At the PET-OMat-S (machine-learned potential) level, orthorhombic WCoP (Pnma, #62) shows a unit cell volume of 146.7 Å³ and a number of formula units Z of 4.